DFT results

* CsAuNH₃ (C2/c, #15): r²SCAN elastic constant (C44) 3.8 GPa, elastic constant (C55) 10.2 GPa, elastic constant (C66) 4.2 GPa, elastic constant (C15) -0.4 GPa, elastic constant (C25) 0.4 GPa, elastic constant (C35) 0.1 GPa